Computed values

BiSbTe<sub>2</sub>S (space group R3m) was studied in r2SCAN+rVV10, where its layer thickness between outermost atomic planes equals 6.94 angstrom, its strain ε of the layer when freed from the bulk equals -0.3 %, its repeat distance per layer in the bulk equals 10.10 angstrom and its distance of closest approach between atoms of different layers equals 4.00 angstrom.